## TaSn2 (P6222)
DFT (PBEsol) results
unit-cell volume (9 atoms): 181.8 Å³